Computed values

compound	symmetry	case	functional	remark	result	lab value
Zr3RuFe2	P4/mmm	(101) surface, 6.0 Å film	PBEsol+DMFT	-	electronic heat capacity coefficient γ 34.944 mJ/(mol K²)	-
Pd6NbMg	#123	-	DFT-r2SCAN	-	energy above hull 0.0 meV/atom; cohesive energy 4.61 eV/atom; states at Fermi level 0.36 per eV per atom; unenhanced Sommerfeld coefficient 6.80 mJ/(mol K²); density 10.31 g/cm³	-
NiMgPr2O6	#148	element: Ni	PBEsol, harmonic	-	ratio of the lowest phonon gap's upper edge to its lower (1 if there is no gap) by PBEsol 1.04; zero-point energy by PBEsol 64.9 meV per atom; vibrational entropy at 298 K by PBEsol 197 J/(mol K); mean frequency of Ni's vibrations by PBEsol 375 cm⁻¹; mean force constant of Ni by PBEsol 584 N/m; root-mean-square displacement of Ni along one axis at 0 K by PBEsol 0.0316 Å	-
GaAlPd10As2	#139	-	PBEsol+DMFT	-	electronic heat capacity coefficient γ 4.51 mJ/(mol K²)	-
Li7RhO6	R3	-	DFT-r2SCAN	-	energy above hull 42 meV/atom; cohesive energy 4.12 eV/atom; states at Fermi level 0.27 per eV per atom; unenhanced Sommerfeld coefficient 9.0 mJ/(mol K²); density 3.33 g/cm³	-
Al5CuIrTi	#156	-	PBEsol+DMFT	-	electronic heat capacity coefficient γ 6.616 mJ/(mol K²)	-
VTi3N4	#221	-	DFT-r2SCAN	-	energy above hull 1 meV/atom; cohesive energy 6.53 eV/atom; states at Fermi level 0.29 per eV per atom; unenhanced Sommerfeld coefficient 5.52 mJ/(mol K²); density 5.54 g/cm³	-
C8H10BrNO	P-1	-	r²SCAN+rVV10	-	isochoric heat capacity (50 K) 48 J/(mol K); isochoric heat capacity (100 K) 88 J/(mol K); isochoric heat capacity (200 K) 143 J/(mol K); isochoric heat capacity (298 K) 191 J/(mol K); isochoric heat capacity (600 K) 313 J/(mol K); isochoric heat capacity (1000 K) 399 J/(mol K)	-
OsEuSi	#129	-	DFT-r2SCAN	-	energy above hull 0.0 meV/atom; cohesive energy 5.55 eV/atom; states at Fermi level 0.83 per eV per atom; unenhanced Sommerfeld coefficient 5.88 mJ/(mol K²); density 9.76 g/cm³; formation energy with spin-orbit coupling -0.561 eV/atom	-
Y3SbP	#62	-	r²SCAN+rVV10	-	energy above hull 42 meV/atom; cohesive energy 5.20 eV/atom; states at Fermi level 0.55 per eV per atom; unenhanced Sommerfeld coefficient 6.50 mJ/(mol K²); density 5.39 g/cm³; formation energy with spin-orbit coupling -1.327 eV/atom	-
ScMgZn11	C2/m	-	DFT-r2SCAN	-	energy above hull 61 meV/atom; cohesive energy 1.82 eV/atom; states at Fermi level 0.20 per eV per atom; unenhanced Sommerfeld coefficient 6.0 mJ/(mol K²); density 6.62 g/cm³	-
Fe9HfMg2	#166	-	DFT-r2SCAN	-	energy above hull 143 meV/atom; cohesive energy 4.24 eV/atom; states at Fermi level 0.63 per eV per atom; unenhanced Sommerfeld coefficient 17.9 mJ/(mol K²); density 7.22 g/cm³; formation energy with spin-orbit coupling 0.077 eV/atom	-
compound Pd2Al	-	-	DFT-r2SCAN	-	volume change on forming from the elements -5.98 %; heat of formation -242.7 kJ/mol; energy above competing phases -15.6 kJ/mol; Young's modulus 156 GPa; bulk modulus 174 GPa; shear modulus 58 GPa	-
RhGaCuO4	#74	-	DFT-r2SCAN	-	energy above hull 35 meV/atom; cohesive energy 4.62 eV/atom; states at Fermi level 0.37 per eV per atom; unenhanced Sommerfeld coefficient 6.16 mJ/(mol K²); density 6.70 g/cm³	-
dizirconium silicide (Zr2Si)	#140	-	PET-OMAD-S (machine-learned potential)	-	lowest optical phonon at the zone centre (negative if imaginary) 134.6 cm⁻¹; mean linear thermal expansion coefficient at 300 K 9.067 10⁻⁶/K; thermal expansion coefficient across the c axis at 300 K 5.900 10⁻⁶/K; thermal expansion coefficient along the c axis at 300 K 15.40 10⁻⁶/K; mean Grüneisen parameter at 300 K 1.525; heat capacity at constant pressure at 300 K 69.60 J/(mol K)	-
amorphous Hf44Zr35Y21 oxynitride with 8% N	-	-	r²SCAN+rVV10	a learned potential made the glass	vibrational entropy at 300 K 2.42 k_B per atom; zero-point energy 66.0 meV/atom	-
Sc2Se	#62	-	DFT-r2SCAN	-	energy above hull 89 meV/atom; cohesive energy 4.66 eV/atom; states at Fermi level 0.84 per eV per atom; unenhanced Sommerfeld coefficient 5.91 mJ/(mol K²); density 4.56 g/cm³	-
Co4HfGe2	#136	-	DFT-r2SCAN	-	energy above hull 75 meV/atom; cohesive energy 4.96 eV/atom; states at Fermi level 0.57 per eV per atom; unenhanced Sommerfeld coefficient 9.38 mJ/(mol K²); density 10.01 g/cm³; formation energy with spin-orbit coupling -0.245 eV/atom	-
Fe3Al2B2	P2/m	-	DFT-r2SCAN	-	cohesive energy 5.09 eV/atom; states at Fermi level 0.36 per eV per atom; unenhanced Sommerfeld coefficient 5.95 mJ/(mol K²); density 5.84 g/cm³	-
HfZrCSb	P-6m2	-	DFT-r2SCAN	-	energy above hull 81 meV/atom; cohesive energy 6.42 eV/atom; states at Fermi level 0.46 per eV per atom; unenhanced Sommerfeld coefficient 4.32 mJ/(mol K²); density 9.47 g/cm³; formation energy with spin-orbit coupling -0.869 eV/atom	-
Zn3Ni12Hf	#123	-	DFT-r2SCAN	-	energy above hull 23 meV/atom; cohesive energy 4.36 eV/atom; states at Fermi level 0.63 per eV per atom; unenhanced Sommerfeld coefficient 23.7 mJ/(mol K²); density 9.80 g/cm³; formation energy with spin-orbit coupling -0.198 eV/atom	-
BiSc8Sb2	#12	-	DFT-r2SCAN	-	energy above hull 113 meV/atom; cohesive energy 4.16 eV/atom; states at Fermi level 0.59 per eV per atom; unenhanced Sommerfeld coefficient 15.2 mJ/(mol K²); density 5.21 g/cm³; formation energy with spin-orbit coupling -0.546 eV/atom	-
Y2Co4Si3P	P4mm	-2% uniaxial strain along [110]	PBEsol+DMFT	-	electronic heat capacity coefficient γ 21.57 mJ/(mol K²)	-
delta′-niobium nitride (NbN)	-	-	DFT-r2SCAN	-	isochoric heat capacity (50 K) 2.0 J/(mol K); isochoric heat capacity (100 K) 11.0 J/(mol K); isochoric heat capacity (200 K) 27.4 J/(mol K); isochoric heat capacity (298 K) 36.8 J/(mol K); isochoric heat capacity (600 K) 46.0 J/(mol K); isochoric heat capacity (1000 K) 48.4 J/(mol K)	NbN (phase not stated): heat capacity 38.99 J/(mol K) (298.15 K)